Computed values

formula  space group  system  method  remark  result
GaAl7O12  R-3  Ga vacancy  r2SCAN with HSE06 band edges  -  zero phonon line (electron capture at charge -2) 4.04 eV; relaxation energy (electron capture at charge -2) 1.48 eV; mean phonon energy (electron capture at charge -2) 81 meV; lower bound on the Huang Rhys factor (electron capture at charge -2) 18.3; classical barrier to nonradiative capture (electron capture at charge -2) 1.11 eV; emission peak if radiative (electron capture at charge -2) 2.56 eV
MoO3-II  P21/m  Sb on Mo's site  r2SCAN+rVV10 with HSE06 band edges  -  zero phonon line (hole capture at charge -1) 2.06 eV; relaxation energy (hole capture at charge -1) 0.92 eV; mean phonon energy (hole capture at charge -1) 65 meV; lower bound on the Huang Rhys factor (hole capture at charge -1) 14.2; classical barrier to nonradiative capture (hole capture at charge -1) 0.36 eV; emission peak if radiative (hole capture at charge -1) 1.15 eV
SnZn2O4  P4122  O interstitial  r2SCAN with HSE06 band edges  further charges may be stable  zero phonon line (electron capture at charge +1) 2.17 eV; relaxation energy (electron capture at charge +1) 0.64 eV; mean phonon energy (electron capture at charge +1) 76 meV; lower bound on the Huang Rhys factor (electron capture at charge +1) 8.4; classical barrier to nonradiative capture (electron capture at charge +1) 0.92 eV; emission peak if radiative (electron capture at charge +1) 1.53 eV
α-BaHfP2O8  -  O-site Cl, atomic position 4i: 0.31, 0, 0.9  r2SCAN with HSE06 band edges  -  zero phonon line (hole capture at charge -1) 3.91 eV; relaxation energy (hole capture at charge -1) 2.06 eV; mean phonon energy (hole capture at charge -1) 57 meV; lower bound on the Huang Rhys factor (hole capture at charge -1) 35.9; classical barrier to nonradiative capture (hole capture at charge -1) 0.42 eV; emission peak if radiative (hole capture at charge -1) 1.85 eV
Ir2S3  Pbcn  V on Ir's site  r2SCAN with HSE06 band edges  -  zero phonon line (electron capture at charge 0) 0.90 eV; relaxation energy (electron capture at charge 0) 0.33 eV; mean phonon energy (electron capture at charge 0) 28 meV; lower bound on the Huang Rhys factor (electron capture at charge 0) 11.7; classical barrier to nonradiative capture (electron capture at charge 0) 0.25 eV; emission peak if radiative (electron capture at charge 0) 0.57 eV
monoclinic ZrO2  -  O vacancy, 4e Wyckoff site, (x, y, z) = (0.43, 0.17, 0.66)  HSE  further charges may be stable  zero phonon line (hole capture at charge +1) 3.72 eV; relaxation energy (hole capture at charge +1) 1.18 eV; mean phonon energy (hole capture at charge +1) 54 meV; lower bound on the Huang Rhys factor (hole capture at charge +1) 22.0; classical barrier to nonradiative capture (hole capture at charge +1) 1.36 eV; emission peak if radiative (hole capture at charge +1) 2.54 eV
NdMoO4Br  P-1  Mg on Nd's site, site 2i at 0.14 0.13 0.73  r2SCAN with HSE06 band edges  further charges may be stable  zero phonon line (electron capture at charge 0) 1.57 eV; relaxation energy (electron capture at charge 0) 1.16 eV; mean phonon energy (electron capture at charge 0) 26 meV; lower bound on the Huang Rhys factor (electron capture at charge 0) 43.6; classical barrier to nonradiative capture (electron capture at charge 0) 0.04 eV
C11H13ClN2O2  P21  O vacancy, site 2a at 0.41 0.95 0.15  r2SCAN+rVV10 with HSE06 band edges  -  zero phonon line (hole capture at charge -1) 3.89 eV; relaxation energy (hole capture at charge -1) 0.68 eV; mean phonon energy (hole capture at charge -1) 132 meV; classical barrier to nonradiative capture (hole capture at charge -1) 3.82 eV; emission peak if radiative (hole capture at charge -1) 3.22 eV; emission width at 300 K (hole capture at charge -1) 0.71 eV
Mg3WO6  R-3  F on O's site, site 18f at 0.02 0.2 0.4  r2SCAN with HSE06 band edges  further charges may be stable  zero phonon line (hole capture at charge 0) 3.58 eV; relaxation energy (hole capture at charge 0) 1.19 eV; mean phonon energy (hole capture at charge 0) 75 meV; lower bound on the Huang Rhys factor (hole capture at charge 0) 15.8; classical barrier to nonradiative capture (hole capture at charge 0) 1.20 eV; emission peak if radiative (hole capture at charge 0) 2.39 eV
Al4SbAs3  P-43m  As vacancy  r2SCAN+rVV10 with HSE06 band edges  -  zero phonon line (hole capture at charge 0) 0.78 eV; relaxation energy (hole capture at charge 0) 0.76 eV; mean phonon energy (hole capture at charge 0) 11 meV; lower bound on the Huang Rhys factor (hole capture at charge 0) 68.5; classical barrier to nonradiative capture (hole capture at charge 0) 0.00 eV
Sn2InBi3Se8  C2/m  Sn-on-Bi antisite defect, 2a position with (x, y, z) = (0, 0, 0)  r2SCAN+rVV10 with HSE06 band edges  further charges may be stable  zero phonon line (electron capture at charge 0) 0.42 eV; relaxation energy (electron capture at charge 0) 0.23 eV; mean phonon energy (electron capture at charge 0) 17 meV; lower bound on the Huang Rhys factor (electron capture at charge 0) 13.7; classical barrier to nonradiative capture (electron capture at charge 0) 0.04 eV
SrY2O4  Cmcm  N on O's site, site 4a at 0 0 0  r2SCAN with HSE06 band edges  -  zero phonon line (electron capture at charge 0) 2.60 eV
Nb2Ba4TeO12  R3m  Ba-site K, 3a position with (x, y, z) = (0, 0, 0.15)  r2SCAN with HSE06 band edges  further charges may be stable  zero phonon line (electron capture at charge 0) 3.52 eV; relaxation energy (electron capture at charge 0) 1.11 eV; mean phonon energy (electron capture at charge 0) 55 meV; lower bound on the Huang Rhys factor (electron capture at charge 0) 20.3; classical barrier to nonradiative capture (electron capture at charge 0) 1.31 eV; emission peak if radiative (electron capture at charge 0) 2.41 eV
SrS2  I4/mcm  S-site F  r2SCAN with HSE06 band edges  further charges may be stable  zero phonon line (electron capture at charge 0) 2.04 eV; relaxation energy (electron capture at charge 0) 0.67 eV; mean phonon energy (electron capture at charge 0) 26 meV; lower bound on the Huang Rhys factor (electron capture at charge 0) 25.8; classical barrier to nonradiative capture (electron capture at charge 0) 0.71 eV; emission peak if radiative (electron capture at charge 0) 1.37 eV
Rb2S2  P-62m  Br on S's site, site 4h at 1/3 2/3 0.18  r2SCAN+rVV10 with HSE06 band edges  -  zero phonon line (electron capture at charge 0) 1.51 eV; relaxation energy (electron capture at charge 0) 0.82 eV; mean phonon energy (electron capture at charge 0) 21 meV; lower bound on the Huang Rhys factor (electron capture at charge 0) 38.2; classical barrier to nonradiative capture (electron capture at charge 0) 0.15 eV; emission peak if radiative (electron capture at charge 0) 0.70 eV
SrZn2O3  Immm  N on O's site, site 4j at 0.5 0 0.2  r2SCAN with HSE06 band edges  -  zero phonon line (electron capture at charge 0) 1.72 eV; relaxation energy (electron capture at charge 0) 0.81 eV; mean phonon energy (electron capture at charge 0) 51 meV; lower bound on the Huang Rhys factor (electron capture at charge 0) 16.0; classical barrier to nonradiative capture (electron capture at charge 0) 0.25 eV; emission peak if radiative (electron capture at charge 0) 0.91 eV
Mg6Se5S  C2/m  Se vacancy, site 4g at 0 0.33 0  r2SCAN with HSE06 band edges  further charges may be stable  zero phonon line (hole capture at charge +1) 2.13 eV; relaxation energy (hole capture at charge +1) 0.83 eV; mean phonon energy (hole capture at charge +1) 30 meV; lower bound on the Huang Rhys factor (hole capture at charge +1) 28.2; classical barrier to nonradiative capture (hole capture at charge +1) 0.50 eV; emission peak if radiative (hole capture at charge +1) 1.30 eV
TaBaF7  Pa-3  F vacancy, 24d site (0.1, 0.13, 0.77)  r2SCAN with HSE06 band edges  -  zero phonon line (hole capture at charge 0) 6.63 eV; relaxation energy (hole capture at charge 0) 1.96 eV; emission peak if radiative (hole capture at charge 0) 4.67 eV; emission width at 300 K (hole capture at charge 0) 0.83 eV
Ga3LaCaS7  P21  S-site N, 2a position with (x, y, z) = (0.3, 0.62, 0.73)  r2SCAN with HSE06 band edges  further charges may be stable  zero phonon line (electron capture at charge 0) 2.72 eV; relaxation energy (electron capture at charge 0) 0.57 eV; mean phonon energy (electron capture at charge 0) 24 meV; lower bound on the Huang Rhys factor (electron capture at charge 0) 23.5; classical barrier to nonradiative capture (electron capture at charge 0) 2.03 eV; emission peak if radiative (electron capture at charge 0) 2.15 eV
Ga2Ba4O7  P21/c  Ga vacancy, 4e Wyckoff site, (x, y, z) = (0.07, 0.07, 0.2)  r2SCAN with HSE06 band edges  -  zero phonon line (hole capture at charge -2) 2.59 eV; classical barrier to nonradiative capture (hole capture at charge -2) 0.02 eV
C19H20O  Cmc21  O-site Cl  r2SCAN+rVV10 with HSE06 band edges  -  zero phonon line (electron capture at charge +1) 3.69 eV; relaxation energy (electron capture at charge +1) 0.42 eV; mean phonon energy (electron capture at charge +1) 69 meV; emission peak if radiative (electron capture at charge +1) 3.27 eV; emission width at 300 K (electron capture at charge +1) 0.43 eV
columbite-type V2MgO6  -  vanadium-site Si  r2SCAN with HSE06 band edges  further charges may be stable  zero phonon line (electron capture at charge 0) 2.18 eV; relaxation energy (electron capture at charge 0) 0.95 eV; mean phonon energy (electron capture at charge 0) 62 meV; lower bound on the Huang Rhys factor (electron capture at charge 0) 15.4; classical barrier to nonradiative capture (electron capture at charge 0) 0.40 eV; emission peak if radiative (electron capture at charge 0) 1.23 eV
TiO2-II  Pbcn  Cl on O's site  r2SCAN with HSE06 band edges  further charges may be stable  zero phonon line (hole capture at charge 0) 3.72 eV; relaxation energy (hole capture at charge 0) 0.64 eV; mean phonon energy (hole capture at charge 0) 80 meV; lower bound on the Huang Rhys factor (hole capture at charge 0) 8.0; classical barrier to nonradiative capture (hole capture at charge 0) 3.68 eV; emission peak if radiative (hole capture at charge 0) 3.08 eV
Sr-hardystonite (ZnSr2Si2O7)  -  Si-on-Zn antisite defect  r2SCAN with HSE06 band edges  further charges may be stable  zero phonon line (hole capture at charge 0) 4.34 eV; relaxation energy (hole capture at charge 0) 1.94 eV; mean phonon energy (hole capture at charge 0) 65 meV; lower bound on the Huang Rhys factor (hole capture at charge 0) 29.8; classical barrier to nonradiative capture (hole capture at charge 0) 0.75 eV; emission peak if radiative (hole capture at charge 0) 2.41 eV